In experiments on unstrained MoO3 (Pnma), the refractive index is 2.3. At the r²SCAN level, beta′-MoO3 (strained +4.5% in shear between [010] and [001]) shows a long-wavelength refractive index (mean over directions) of 2.331.